Cl6KSr2Tl (R3) was studied in r2SCAN+rVV10, where its m*_DOS (electrons) equals 1.0 m_0, its NC (300 K) equals 2.5e+19 per cm³, its energy offset of the second conduction band from the first equals 1.00 eV, its mh* equals 5.5 m_0, its valence-band density-of-states effective mass equals 5.0 m_0 and its valence-band effective DOS at 300 K equals 2.8e+20 per cm³.

Ba2CaF6 (Immm) was studied in r²SCAN, where its bulk modulus equals 68 GPa.

Within r2SCAN+U, Ca2CrNbO6 (P21/c) is found to have an electric field gradient (EFG) Vzz at calcium nuclei of -2.09 ×10²¹ V/m², an asymmetry parameter of the electric field gradient at Ca of 0.28, a modulus of the calcium nuclear quadrupole coupling e²Qq/h of 2.06 MHz, a highest ν_NQR(Ca) of 0.437 MHz, an electric field gradient (EFG) Vzz at chromium nuclei of -0.30 ×10²¹ V/m² and an asymmetry parameter of the electric field gradient at Cr of 0.31.

When unstrained N4Si3 (amorphous) is measured, the refractive index is 2.05. Within r²SCAN, spinel N4Si3 (biaxially strained by +3% in the (111) plane, cell otherwise fixed) is found to have a threshold energy for strong absorption (10 per micrometer) of 6.010 eV, a R at 589 nm of 15.11 %, a n(589 nm) of 2.272, an extinction coefficient at 589 nm of 0.000, a n(193 nm) of 2.914 and an extinction coefficient at 193 nm of 0.266.

AsCuGeSe (R3m) was studied in r²SCAN, where its lowest q = 0 optical phonon frequency ν_opt (minus sign if imaginary) equals 56.57 cm-1.

Within HSE, K2Li2Se4Ti (I-42m) is found to have a computed VBM–CBM gap of 3.23 eV.

La4YMg (P4/mmm) was studied in r²SCAN, where its Im ε_inter at ħω = 0.5 eV equals 64, its Im ε_inter at ħω = 0.75 eV equals 47, its Im ε_inter at ħω = 1 eV equals 49, its Im ε_inter at ħω = 1.25 eV equals 39, its Im ε_inter at ħω = 1.5 eV equals 31 and its Im ε_inter at ħω = 2 eV equals 20.

Within GGA-PBEsol, Bi2CsKO4 (C2) is found to have an ε(0) of 14.2.

Within r²SCAN, the (100) surface of TiGeO4 (Cmmm) (ending in O over TiGeO2) is found to have a specific surface energy of 0.79 J m-2.

Within r2SCAN+rVV10, C10H7CuN7O (P-1) is found to have a 2p orbital population per N atom (occupied states) of 3.8, an occupied N 2p band center relative to the valence band maximum of -3.73 eV, a 1s orbital population per H atom (occupied states) of 0.6 and an occupied H 1s band center relative to the valence band maximum of -5.74 eV.

Within HISS, CV2 (P-3m1) (uniaxial strain ε = +2.4% along [11-20]) (remark: doubtful: the cells may differ in a second way, such as a distortion that only some of them made, so their differences needn't come from the stated change) is found to have a lowest q = 0 optical phonon frequency ν_opt (minus sign if imaginary) of 251.8 cm-1.

AgHfS4Sc (Imma) was studied in r2SCAN+SOC (remark: The undoped crystal's own electrons and holes change the coefficient by 10 μV/K or more up to 10¹⁸ per cm³ at 900 K, and the second set's often at heavier doping and lower temperature too. Those values hang on the gap, and on giving electrons and holes the same relaxation time. r2SCAN usually makes a gap too narrow. HSE06 gives these bands a gap of 1.55 eV), where its thermoelectric power of the undoped crystal parallel to the a axis at 600 K equals -80 uV/K, its thermoelectric power of the undoped crystal parallel to the a axis at 900 K equals -96 uV/K, its Seebeck coefficient along b at zero doping and T = 600 K equals -397 uV/K, its Seebeck coefficient along b at zero doping and T = 900 K equals -174 uV/K, its Seebeck coefficient along c at zero doping and T = 600 K equals 111 uV/K and its Seebeck coefficient along c at zero doping and T = 900 K equals 85 uV/K.

In the lab, V on GaAs shows a Schottky barrier for electrons of 0.8 eV (film, 1e+16 carriers per cm³, MOCVD-grown GaAs, metal deposited in UHV, I-V). Within r2SCAN with HSE06 band edges, the interface between V and GaAs(110) (remark: this method failed a lab check: a barrier's change between two contacts on one III–V crystal; this method failed a lab check: a barrier's change between two nitrides or other such compounds on Si or Ge) is found to have an n-type Schottky barrier of 0.29 eV and a p-type Schottky barrier of 0.93 eV.

Within r²SCAN, Am2LiO6Ru (P21/c) is found to have a 6d orbital population per Am atom (occupied states) of 1.2, an occupied Am 6d band center relative to the valence band maximum of -4.60 eV, a 5f orbital population per Am atom (occupied states) of 6.1, an occupied Am 5f band center relative to the valence band maximum of -0.94 eV, a 4d orbital population per Ru atom (occupied states) of 5.7 and an occupied Ru 4d band center relative to the valence band maximum of -4.62 eV.

Within r²SCAN, Cs2O6PbSe2 (R-3m) is found to have a mean Bader basin volume V_Bader of Cs of 33.3 Å3, a mean Bader basin volume V_Bader of Pb of 22.4 Å3, a mean Bader basin volume V_Bader of Se of 17.1 Å3 and a mean Bader basin volume V_Bader of O of 17.3 Å3.

AgInP2Se6 (P-31c) was studied in r2SCAN+rVV10, where its F_vib(50 K) equals 31 meV per atom, its F_vib(100 K) equals 25 meV per atom, its F_vib(200 K) equals 1 meV per atom, its F_vib(298 K) equals -34 meV per atom, its F_vib(600 K) equals -182 meV per atom and its F_vib(1000 K) equals -437 meV per atom.

Within r²SCAN, SrYPd4In2 (P-6m2) is found to have a hyperbolic bandwidth of 0.00 eV and an average imaginary part of the interband relative permittivity (800–2500 nm) of 24.

Within GGA-PBEsol, Ca4FeN2NiPt2 (I4/mmm) (-1.6% equibiaxial strain in (001)) is found to have a DOS near EF (about ±0.2 eV) of 0.366 states/eV per atom, a spin polarization P close to the Fermi level of -7.87 %, a largest local magnetic moment (spin contribution) of 1.295 μ_B, a total energy per atom referenced to zero strain of 4.950 meV per atom and an average in-plane normal stress (+ tensile, − compressive) of -2.985 GPa.

AsBaCdF (P4/nmm) (uniaxial strain ε = -0.75% along [001]) was studied in GGA-PBEsol (remark: doubtful), where its ε(0) equals 19.2.

Within r²SCAN, C3Sc4 (I-43d) (temperature: 300 K) is found to have a cubic force at classical thermal amplitudes (% of harmonic) of 13, a percentage of the inverse lifetime of heat-carrying phonons due to four-phonon collisions of 12 and a percentage contribution of tunneling to thermal conductivity of 7.

Within HSE, the (100) surface plane of GaNbO6Sr2 (I4/m) (top layer half a plane of O, then half a plane of O and Sr2GaNbO2, from the bulk band edges) is found to have a surface electron affinity (EA) of 2.66 eV.

a largely disordered BaRu/amorphous ZrO2 gate stack, interfacial oxygen 7 nm⁻² was studied in r2SCAN with HSE06 band edges (remark: a learned potential made the glass; doubtful), where its p-type Schottky barrier equals 4.31 eV.

Within r2SCAN+rVV10 with HSE06 band edges, a film of cubic InAs(110) on tetragonal CdZnTe2(100) [zincblende (110)], fit 3 (remark: this method missed its lab check) is found to have an Ev(InAs) - Ev(CdZnTe2) of 0.14 eV and an Ec(InAs) - Ec(CdZnTe2) of -1.10 eV.

Within r²SCAN, FePdPt2 (R3m) is found to have a volume per atom of 14.6 Å3/atom.